Computed values

We ran r2SCAN on Cd3MgZn2O6 [P31m] and found that its volume of the unit cell (Z = 1) is 167.3 Å³.

When B1 N1 Nb3 [Cmcm] is calculated with PBEsol, the unit cell volume (Z = 4) is 249.2 Å³.

We ran SevenNet-0 (machine-learned potential) on Co2 Fe1 Mo1 P2 [P-62m] and found that its cell volume is 209.3 Å³ and its number of formula units Z is 3.

When Fe5Co3Pt2 [P4/mmm] is calculated with r2SCAN, the unit cell volume is 124.4 Å³ and the number of atoms in the cell is 10.

We ran r2SCAN+D3(BJ) on S1 Se7 Ti1 Zr3 [P3m1] and found that its unit-cell volume is 291.4 Å³ and its number of formula units Z is 1.

We ran PBE+D3(BJ) on Mo2 S3 Se1 [Cm] and found that its volume of the unit cell is 429.1 Å³ and its number of formula units Z is 4.

We ran r2SCAN on Cl6 Ga1 Li1 Pd1 [P-31c] and found that its volume of the unit cell is 360.9 Å³ and its number of formula units Z is 2.

When NaCl-type zinc(II) sulfide is calculated with PW91, the unit cell volume (8 atoms) is 134.7 Å³.